Calculated properties

1. Al7BN8 (Cm), Na on B's site: r2SCAN with HSE06 band edges (remark: further charges may be stable) 0–0 transition energy for electron capture starting from charge state -1 3.37 eV, lattice reorganization energy λ (e⁻ capture, initial q = -1) 0.70 eV, mean phonon energy E$_{ph}$ for capture of an electron by the -1 charge state 84 meV, Huang–Rhys factor (lower bound) for electron capture in the -1 charge state 8.4, classical electron capture barrier for charge state -1 2.54 eV, luminescence band maximum for radiative capture of an electron by the defect with charge -1 2.67 eV
2. Ba$_3$Lu$_4$O$_9$ (R32), $\mathrm{Zr_{Lu}}$ defect, site 6c at 0 0 0.28: r2SCAN with HSE06 band edges (remark: The perfect crystal gains by a distortion that a defect or a carrier set off in another calculation, so it is probably unstable at 0 K, and these numbers are for the undistorted form) zero-phonon transition energy for hole capture by the q = 0 defect 4.21 eV, Franck–Condon shift for hole capture at charge 0 0.61 eV, mean energy of the phonons coupled to hole capture by a centre of charge 0 46 meV, Huang–Rhys factor S (lower bound, hole capture, q = 0) 13.2, ΔE$_b$ (classical, nonradiative hole capture, q = 0) 5.27 eV, luminescence band maximum for radiative capture of a hole by the defect with charge 0 3.60 eV